DFT results

Sc$_{2}$SbTe (P6$_{3}$/mmc) by PET-OMat-S (machine-learned potential) → unit cell volume (8 atoms) 205.4 Å³
VW2 (Fmmm) by MACE-MPA-0 (machine-learned potential) → unit cell volume (Z = 4) 185.0 Å³
ScZrZn2 (Fm-3m) by r2SCAN → unit cell volume (16 atoms) 293.9 Å³, volume per atom 18.37 Å³
ZnAlPS (Pmn2$_{1}$) by r2SCAN+rVV10 → unit cell volume 158.8 Å³, number of formula units Z 2